Calculations on NH4K5Zn4Sn5S17 in I-4m2 with r2SCAN+rVV10 shifted to the HSE06 gap yield a calculated absorption onset relative to the band gap of 0.19 eV, a photon energy hν at the 10 per micron onset of direct absorption of 3.61 eV, a direct absorption coefficient at 589 nm of 0.00 per μm and an ideal solar cell efficiency η (thickness L = 0.5 μm, direct absorption) of 6.8 %. With r2SCAN+rVV10 shifted to the HSE06 gap, we obtain for AuTlCl4 in C2/c a calculated absorption onset relative to the band gap of 0.09 eV, a photon energy hν at the 10 per micron onset of direct absorption of 3.05 eV, a direct absorption coefficient at 589 nm of 0.00 per μm and an ideal solar cell efficiency η (thickness L = 0.5 μm, direct absorption) of 10.6 %. With r2SCAN shifted to the HSE06 gap, we obtain for Pa2HgF9 in P6/mmm a calculated absorption onset relative to the band gap of 0.06 eV, a photon energy hν at the 10 per micron onset of direct absorption of 0.38 eV, a direct absorption coefficient at 589 nm of 1.4 per μm and an ideal solar cell efficiency η (thickness L = 0.5 μm, direct absorption) of 3.3 %. Calculations on InBiNa2S4 in P2/m with r2SCAN shifted to the HSE06 gap yield a calculated absorption onset relative to the band gap of 0.85 eV, a photon energy hν at the 10 per micron onset of direct absorption of 3.18 eV, a direct absorption coefficient at 589 nm of 0.00 per μm and an ideal solar cell efficiency η (thickness L = 0.5 μm, direct absorption) of 5.1 %.